First-principles data

| formula | functional | remark | result |
|---|---|---|---|
| Pm-3m FeCo(110) on Fm-3m ScSb(100), fit 2 | r2SCAN+rVV10 | - | work per unit area to separate the interface into two free surfaces 2.44 J/m2; minimum distance across the interface d_min 2.53 Å; CPD 0.714 eV |
| film of P6/mmm TaB2(10-12) on Fm-3m Pt(100) | r2SCAN+rVV10 | - | work per unit area to separate the interface into two free surfaces 5.28 J/m2; minimum distance across the interface d_min 2.11 Å; CPD -1.74 eV |
| film of Pm-3m TmAu(100) on R-3c ScBO3(10-14), lattice match 2 | r2SCAN+rVV10 | this method failed a lab check: work of separation | work per unit area to separate the interface into two free surfaces 1.47 J/m2 |
| I4/mmm TiAl3(112) on P6/mmm NbB2(11-20) | r2SCAN+rVV10 | - | work per unit area to separate the interface into two free surfaces 3.51 J/m2; minimum distance across the interface d_min 2.23 Å; CPD -0.519 eV |
| film of C2/m In2Ge2O7(010) on R-3m Sb2Te3(0001) | r2SCAN+rVV10 | - | work per unit area to separate the interface into two free surfaces 0.480 J/m2; minimum distance across the interface d_min 2.91 Å; interface dipole (ID) 0.861 eV |
| film of Im-3m Li(110) on Cmc21 MoP2(111), lattice match 4 | r2SCAN+rVV10 | - | work per unit area to separate the interface into two free surfaces 2.09 J/m2; minimum distance across the interface d_min 2.37 Å; CPD -1.59 eV |
| film of F-43m ZnTe(110) on Fm-3m Na2Se(111), lattice match 3 | r2SCAN+rVV10 | - | work per unit area to separate the interface into two free surfaces 0.193 J/m2; minimum distance across the interface d_min 3.09 Å; interface dipole (ID) 0.285 eV |
| film of R-3c Zr3O(0001) on P-3m1 MgBr2(0001), lattice match 2 | r2SCAN+rVV10 | this method failed a lab check: work of separation | work per unit area to separate the interface into two free surfaces 0.226 J/m2 |
| AgMg(110) on TiSi-ended Ti5Si3(10−11) (Mn5Si3 structure) | r2SCAN+rVV10 | - | reversible work per unit area to separate the interface into two free surfaces 2.39 J/m2; metal–substrate work of adhesion Wa (not exceeding 2σ_metal) 2.18 J/m2; equilibrium wetting angle θeq 0 deg; interfacial separation 1.41 Å |
| film of I4/mcm Mo5Ge3(100) on I4/mmm Ba4As2O(001) | r2SCAN+rVV10 | this method failed a lab check: work of separation | work per unit area to separate the interface into two free surfaces 1.25 J/m2 |
| film of F-43m HfPdSn(110) on Fm-3m CaF2(110) | r2SCAN+rVV10 | - | work per unit area to separate the interface into two free surfaces 0.99 J/m2; minimum distance across the interface d_min 2.00 Å; interface dipole (ID) 2.65 eV |
| film of P2/c ScTaO4(010) on P2/c InTaO4(010) | r2SCAN+rVV10 | - | work per unit area to separate the interface into two free surfaces 2.42 J/m2; minimum distance across the interface d_min 2.18 Å; interface dipole (ID) 0.0319 eV |